Computed values

Within PET-OMat-S (machine-learned potential), Ta2MoAl8Ni in P3m1 is found to have a unit cell volume (Z = 1) of 181.9 Å³.

Within EAM (force field), Fe3Co in Cmmm is found to have a volume of the unit cell of 92.38 Å³, a number of formula units Z of 2 and a volume per atom of 11.55 Å³.

Within PBEsol, MgSnPAs in Cc is found to have a volume of the conventional unit cell (16 atoms) of 418.0 Å³ and a volume per atom of 26.13 Å³.

NaDyS2 in R-3m was studied in PBE, where its conventional cell volume (hexagonal axes) equals 276.0 Å³ and its number of formula units Z equals 3.

Within HSE06, AlTiZnGa in Pmmm is found to have a unit cell volume (4 atoms) of 60.16 Å³.

Within SevenNet-l3i5 (machine-learned potential), Cs2CaHgF6 in Fm-3m is found to have a volume of the unit cell of 798.0 Å³, a number of atoms in the cell of 40 and a volume per atom of 19.95 Å³.

Within r²SCAN, CrPd8 in I4/mmm is found to have a volume of the unit cell of 266.4 Å³ and a number of formula units Z of 2.

Within PBE, Ga2AlPAs2 in I-4m2 is found to have a unit cell volume (Z = 2) of 272.2 Å³.

Within r2SCAN+SOC, Nb6ZnBi2 in P-62m is found to have a conventional cell volume of 175.9 Å³ and a number of formula units Z of 1.

Hf2Sn3S4Se6 in P3m1 was studied in rev-vdW-DF2, where its volume of the conventional unit cell (Z = 1) equals 368.1 Å³ and its volume per atom equals 24.54 Å³.

Within r2SCAN+rVV10, Bi4Te3Se3 in Cm is found to have a cell volume of 641.8 Å³ and a number of formula units Z of 2.

V3Hf3GeSi2 in P-62m was studied in PET-OMat-S (machine-learned potential), where its conventional cell volume (9 atoms) equals 151.4 Å³.

Within PET-OMat-S+D3(BJ) (machine-learned potential), GeSn5N8 in Pm is found to have a unit cell volume of 218.9 Å³ and a number of formula units Z of 1.

Within r²SCAN, BaBeO2 in Cmce is found to have a unit cell volume (Z = 8) of 416.3 Å³ and a volume per atom of 13.01 Å³.

YAlSn in P-6m2 was studied in HSE06, where its cell volume (3 atoms) equals 71.07 Å³.

Within PET-OMAD-S (machine-learned potential), SrAuGe3 in I4mm is found to have a unit cell volume (Z = 2) of 212.2 Å³.

Al4As2PSb in I-4 was studied in AM05, where its unit cell volume equals 380.7 Å³ and its number of formula units Z equals 2.

GeTiO3 in R-3 was studied in rev-vdW-DF2, where its conventional cell volume (hexagonal axes, Z = 6) equals 422.9 Å³.

Within PBE, ordered Cs0.5Rb0.5H in P4/mmm is found to have a volume of the unit cell of 105.1 Å³, a number of atoms in the cell of 4 and a volume per atom of 26.27 Å³.

Within PBE, WMoIrAg in Pmm2 is found to have a volume of the unit cell of 62.62 Å³ and a number of atoms in the cell of 4.

Within PBEsol, LaHgGa2Al4 in P4/mmm is found to have a cell volume of 160.7 Å³ and a number of atoms in the cell of 8.

Within PET-OMAD-S (machine-learned potential), Sc2InAl2N5 in C2/m is found to have a conventional cell volume of 206.7 Å³ and a number of atoms in the cell of 20.

Co3NiSiGe in Pm was studied in SevenNet-0 (machine-learned potential), where its cell volume V (12 atoms) equals 134.9 Å³ and its volume per atom equals 11.24 Å³.

Ni6InSb in P-6m2 was studied in r²SCAN, where its unit cell volume equals 100.2 Å³ and its number of atoms in the cell equals 8.